DFT results

ErPdSb [F-43m] by r²SCAN (remark: signs depend on the cell's orientation) => piezoelectric charge coefficient d14 6.0 pC/N
SmMg2H7 [P41212] by r²SCAN (remark: signs depend on the cell's orientation) => linear electrooptic coefficient r41 (ionic term) 0.69 pm/V
GaLaLi₂O₄ [I4̄2m], in the unit cell of Li₂LaAlO₄ by GAM => frequency of the lowest Γ-point optical mode (negative values denote imaginary frequencies) 146.1 cm⁻¹, average ε_∞ 3.948, n_∞ (orientational average) 1.987, birefringence (n_e − n_o) -0.001
GdP [Fm-3m] by r²SCAN => absolute Raman scattering efficiency of the strongest line 0 ×10⁻⁹ per cm per sr, combined scattering efficiency of all Raman-active modes 0 ×10⁻⁹ per cm per sr
C₃H₁₁AlOSi [C2/c] by r2SCAN+rVV10 => energy above the convex hull 81 meV atom⁻¹, E_coh 4.01 eV atom⁻¹, volumetric mass density 1.15 g/cc
As₂La₆Se₃Te [C2/m] by r2SCAN+rVV10 => color coordinate L* 50, colour parameter a* -10, b* (CIELAB color) -10, metric chroma C*_ab 14
Bi₃Li₁₂Sb [Pm3̄m] by MACE-MPA-0 (machine-learned potential) => formation energy per atom -0.6 eV atom⁻¹
film of Ta₂Se(001) (P4/nmm) on Ag₂BaSnS₄(001) (I222) by r2SCAN+rVV10 => minimum distance across the interface d_min 3.05 angstrom, interface dipole potential step ΔV -0.31 eV
Hf₂Rh₃TaZn₆ [Cmm2] by r²SCAN => density of electronic states g(E) within roughly 0.4 eV on either side of the Fermi level 0.486 states/eV per atom, Hill-averaged shear modulus G_H 57.94 GPa, Hill Young's modulus E_H 152.7 GPa, mixing energy relative to TaRhZn₂ and HfRhZn₂ in the P4mm structure 9.799 meV atom⁻¹, ν (Hill average) 0.318, longitudinal sound velocity v_l (polycrystalline) 4.411 km s⁻¹
zircon-type lutetium orthovanadate [I4₁/amd], substitutional tungsten on the lutetium site, 16.7% W doping by r2SCAN+rVV10 => net spin magnetic moment per cell 3 μ_B, largest local magnetic moment (spin contribution) 0.721 μ_B
Au3F8 [P21/c] by r2SCAN+rVV10 => root-mean-square displacement of Au along one axis at 0 K 0.036 angstrom, root-mean-square displacement of F along one axis at 0 K 0.067 angstrom
BrCl₃CuFe [P1], substitutional manganese on the iron site, sublattice concentration 1/4 by GGA-PBEsol (remark: doubtful: the result may have an error that comes from the set-up or the analysis) => computed maximum gap around the Fermi energy 0.261 eV